Simulation summary

Cd4SbAsI2 (I-4) by LDA -> cell volume V (16 atoms) 543.7 Å³
GeSi2N4 (Pm) by PBEsol -> cell volume V (Z = 2) 155.1 Å³
TlSbO2 (C2/c) by r2SCAN+rVV10 -> cell volume V 318.2 Å³, number of formula units Z 4
K5Co2O6 (C2/c) by r2SCAN+U -> cell volume V (Z = 4) 954.2 Å³
Ti2FeRu (Fm-3m) by PBEsol -> cell volume V 213.3 Å³, number of atoms in the cell 16, volume per atom 13.33 Å³
HfCuZn (P-62m) by r2SCAN -> cell volume V (Z = 3) 140.1 Å³
NbTiCN (R3m) by HSE06 -> cell volume V (hexagonal axes) 122.8 Å³, number of atoms in the cell 12
CaYAsS (P4/mmm) by r2SCAN -> cell volume V 96.18 Å³, number of formula units Z 1
PdNb2Se5 (C2/m) by r2SCAN+rVV10 -> cell volume V (32 atoms) 677.8 Å³
KLaTi2O6 (Amm2) by SCAN -> cell volume V 238.3 Å³, number of atoms in the cell 20, volume per atom 11.91 Å³
AgCdGaTe3 (Cm) by MACE-MPA-0+D3(BJ) (machine-learned potential) -> cell volume V 382.9 Å³, number of atoms in the cell 12
Be2Zn3S3Se2 (R3m) by MACE-MPA-0+D3(BJ) (machine-learned potential) -> cell volume V (hexagonal axes) 557.1 Å³, number of formula units Z 3
In3Al3As5Sb (P3m1) by PBEsol -> cell volume V (12 atoms) 317.6 Å³, volume per atom 26.47 Å³
Ba4Cu3O6(O2) (Cmcm) by r2SCAN+U+rVV10 -> cell volume V 978.6 Å³, number of formula units Z 4, volume per atom 16.31 Å³
Ru4Ni5 (I4/mmm) by GAM -> cell volume V (18 atoms) 220.3 Å³, volume per atom 12.24 Å³
HfAsS (Immm) by r2SCAN+rVV10 -> cell volume V (12 atoms) 224.3 Å³, volume per atom 18.69 Å³